Calculated properties

Compound; Space group; Theory; dNN(Zn–Zn) [Å]; Closest Pt–Zn contact distance [Å]; Closest Sr–Zn contact distance [Å]
Sr2PtZn6; P-3m1; r²SCAN; 2.61; 2.67; 3.13